DFT results

| Formula | Symmetry | System | Method | Result |
|---|---|---|---|---|
| Co3AgCu2 | No. 156 | - | PBEsol+DMFT | largest lasting magnetic moment of any d shell in the paramagnetic regime 1.253 μB; largest instantaneous d-shell magnetic moment 1.748 μB; quasiparticle mass enhancement 3.277 |
| kotulskite (palladium monotelluride) | No. 194 | neutral Te-on-Pd antisite (Te_Pd), 32-atom cell | PBEsol+DMFT | largest lasting magnetic moment of any d shell in the paramagnetic regime 0.033 μB; largest instantaneous d-shell magnetic moment 0.747 μB |
| TaMoCo10 | No. 148 | - | PBEsol+DMFT | largest lasting magnetic moment of any d shell in the paramagnetic regime 0.421 μB; largest instantaneous d-shell magnetic moment 1.761 μB; quasiparticle mass enhancement 1.644 |
| TiSe (titanium(II) selenide) | No. 62 | - | PBEsol+DMFT | largest lasting magnetic moment of any d shell in the paramagnetic regime 0.245 μB; largest instantaneous d-shell magnetic moment 1.636 μB; quasiparticle mass enhancement 1.348 |
| CoAg2Cu | No. 123 | - | PBEsol+DMFT | largest lasting magnetic moment of any d shell in the paramagnetic regime 1.793 μB; largest instantaneous d-shell magnetic moment 1.921 μB |
| MnRe3Ga4Si4 | No. 107 | -1.5% uniaxial strain along [110] | PBEsol+DMFT | largest lasting magnetic moment of any d shell in the paramagnetic regime 0.114 μB; largest instantaneous d-shell magnetic moment 1.757 μB; quasiparticle mass enhancement 1.087 |
| Pb2HfNbO6 | No. 123 | P4/mmm order with 33% unlike pairs | PBEsol+DMFT | largest lasting magnetic moment of any d shell in the paramagnetic regime 0.390 μB; largest instantaneous d-shell magnetic moment 1.483 μB; quasiparticle mass enhancement 1.365 |
| TaCrNb2C4 | No. 12 | - | PBEsol+DMFT | largest lasting magnetic moment of any d shell in the paramagnetic regime 1.171 μB; largest instantaneous d-shell magnetic moment 2.196 μB; quasiparticle mass enhancement 2.075 |